Computed values

ZnZrNb2O8 [P2], Nb-site vacancy (V(Nb)), crystallographic site 1d, (x, y, z) = (0.5, 0.89, 0.5) | r2SCAN with HSE06 band edges (remark: further charges may be stable) | (-1/0) charge transition level above the VBM: 1.84 eV | (-1/0) charge transition level below the CBM: 3.01 eV | (-5/-1) charge transition level above the VBM: 2.25 eV | (-5/-1) charge transition level below the CBM: 2.60 eV
LuBiO3 [Pnma], interstitial H | DD-RSH-CAM | (-1/+1) charge transition level above the VBM: 3.06 eV | (-1/+1) charge transition level below the CBM: 1.43 eV
CuBSeS [Cc], Be replacing B (Be(B)) | HSE06 | (-1/0) charge transition level above the VBM: 0.07 eV | (-1/0) charge transition level below the CBM: 2.31 eV
ZnTe [F-43m], Ta on Zn's site | r2SCAN+rVV10 with HSE06 band edges | (+1/+2) charge transition level above the VBM: 0.22 eV | (+1/+2) charge transition level below the CBM: 2.10 eV | (0/+1) charge transition level above the VBM: 1.65 eV | (0/+1) charge transition level below the CBM: 0.67 eV
BaBi2O4 [C2/m], Bi interstitial (Bi(i)) | HSE06 | (+1/+3) charge transition level above the VBM: 2.19 eV | (+1/+3) charge transition level below the CBM: 1.53 eV
BaGe4O9 [P321], Ge-site vacancy (V(Ge)), 6g (0.15, 0.66, 0.59) | r2SCAN with HSE06 band edges | (0/+1) charge transition level above the VBM: 2.24 eV | (0/+1) charge transition level below the CBM: 2.96 eV | (-2/0) charge transition level above the VBM: 2.96 eV | (-2/0) charge transition level below the CBM: 2.24 eV
RbIn5S8 [C2/m], interstitial H (H(i)) | HSE06 (remark: further charges may be stable) | (0/+1) charge transition level above the VBM: 2.33 eV | (0/+1) charge transition level below the CBM: 0.00 eV
baddeleyite (ZrO2), Al–vacancy complex (Al(Zr)–V(O)) | PBE0 | (+1/+2) charge transition level above the VBM: 1.07 eV | (0/+1) charge transition level above the VBM: 4.61 eV | (-1/0) charge transition level above the VBM: 4.94 eV